{"formula": "Mg2Ba2P3", "sg": "C2/m, #12", "xc": "HSE06 + spin-orbit coupling", "Seebeck coefficient at zero doping and T = 600 K [uV/K]": -190, "Seebeck coefficient at zero doping and T = 900 K [uV/K]": -167}
{"formula": "BiTeS", "sg": "C2/m, #12", "xc": "HSE06 + spin-orbit coupling", "zero-doping Seebeck coefficient at 300 K in the third most conductive principal direction [uV/K]": 14, "zero-doping Seebeck coefficient at 600 K in the third most conductive principal direction [uV/K]": 21, "zero-doping Seebeck coefficient at 900 K in the third most conductive principal direction [uV/K]": 39}